Computed values

Task: estimate the r2SCAN result for Fe2ZnGa in #123.
Answer: volume-normalized absorption cross section of a small nanosphere in water (400–700 nm) 12 μm²/μm³ and volume-normalized absorption cross section of a small nanosphere in water (700–1350 nm) 5.9 μm²/μm³

Q: What does HSE06 + SOC give for holes in LiBeP in P4/nmm?
A: The Seebeck coefficient S at T = 300 K and doping concentration 1e+18 cm⁻³ is 565 uV/K, the Seebeck coefficient S at T = 300 K and doping concentration 1e+19 cm⁻³ is 367 uV/K, the Seebeck coefficient S at T = 300 K and doping concentration 1e+20 cm⁻³ is 175 uV/K and the Seebeck coefficient S at T = 300 K and doping concentration 1e+21 cm⁻³ is 42 uV/K.

Task: estimate the PBEsol+DMFT result for TiSi3C4 in #160.
Answer: maximum dynamically screened moment of a d shell in the paramagnetic state 0.000 Bohr magnetons and largest instantaneous d-shell magnetic moment 1.465 Bohr magnetons

Q: What does HSE06 give for Sc3InO6 in P-3m1?
A: The calculated bandgap energy is 4.3 eV.

Task: estimate the r2SCAN result for Pd2GaAl in #4.
Answer: bulk elastic modulus 159 GPa

Q: What does SevenNet-l3i5 (machine-learned potential) give for delafossite AgInO2 in #166?
A: The formation energy is -1.1 eV/atom.

Task: estimate the r2SCAN result for EuAs2O6 in #162.
Answer: worst-axis ρ0λ 179 ×10⁻¹⁶ Ω m² and degree of spin polarization of the current -45 %

Q: What does r2SCAN give for YPd9Au2 in #123?
A: The volume-normalized absorption cross section of a small nanosphere in water (400–700 nm) is 19 μm²/μm³ and the volume-normalized absorption cross section of a small nanosphere in water (700–1350 nm) is 4.3 μm²/μm³.

Task: estimate the PET-OMat-S (machine-learned potential) result for Co3RuGeSi3 in #146.
Answer: V/N 12 Å^3/atom

Task: estimate the r2SCAN result for Ba2PdZn3Ga4 in #115.
Answer: nearest-neighbour Pd–Ga distance 2.57 Å, nearest-neighbour Zn–Ga distance 2.57 Å and nearest-neighbour Ba–Zn distance 3.46 Å

Task: estimate the HSE06 result for SrSe3 in #4.
Answer: calculated bandgap energy 1.6 eV

Q: What does r2SCANh give for inverse spinel Zn2SnO4 in #74?
A: The calculated Eg (direct) is 2.57 eV, the calculated band gap with SOC is 2.57 eV, the density ρ is 6.47 g cm⁻³ and the energy above the convex hull of competing phases is 19 meV per atom.
Measurements on Zn2SnO4 (spinel, Fd-3m) find a density of 6.393 g/cm³ (X-ray density).

Task: estimate the r2SCAN+rVV10 with HSE06 band edges result for I-42d SiO2(101) on R-3c IrF3(0001).
Answer: valence band discontinuity ΔEv (positive if higher in SiO2) -3.45 eV and conduction band discontinuity ΔEc (positive if higher in SiO2) 1.15 eV

Q: What does r2SCAN+U+rVV10 give for TiCl3 in C2/c (at 300 K)?
A: The median phonon group velocity (heat-carrying modes, minimum-κ direction) is 1.5 km/s and the median lifetime of heat-carrying phonons along the direction of lowest thermal conductivity is 9.0 ps.

Task: estimate the HSE06 + SOC result for p-type conduction in Zn2TiO4 in #74.
Answer: Seebeck coefficient S at T = 900 K and doping concentration 1e+18 cm⁻³ 734 uV/K, Seebeck coefficient S at T = 900 K and doping concentration 1e+19 cm⁻³ 536 uV/K, Seebeck coefficient S at T = 900 K and doping concentration 1e+20 cm⁻³ 341 uV/K and Seebeck coefficient S at T = 900 K and doping concentration 1e+21 cm⁻³ 173 uV/K

Task: estimate the r2SCAN+rVV10 result for Na2O (110)/Cu3NbS4 (110).
Answer: ideal work of separation 1.07 J m-2, shortest interatomic distance across the interface 1.80 Å and interface dipole -3.00 eV